Calculated properties

Compound, Space group, Method, Result
hexagonal ZrO, -, MACE-MPA-0 (machine-learned potential), cell volume 78.85 Å³; number of formula units Z 3
ScZn2, P-62m, r²SCAN+D3(BJ)-ATM, cell volume (Z = 3) 150.6 Å³
AgPd, I41/amd, PBEsol, cell volume 124.1 Å³; number of atoms in the cell 8; volume per atom 15.52 Å³
Mn(OH)Br, P6_3mc, r²SCAN+rVV10, cell volume (Z = 2) 115.4 Å³
SrGa2O4, P2_1/m, AM05, cell volume 173.2 Å³; number of atoms in the cell 14; volume per atom 12.37 Å³
SrBiBO4, C2/m, r²SCAN+D3(BJ)-ATM, cell volume 393.1 Å³; number of formula units Z 4
IrCo4Ni, C2, PBEsol, cell volume 133.0 Å³; number of formula units Z 2
CSiGe, Cm, GFN1-xTB (tight binding), cell volume (12 atoms) 182.8 Å³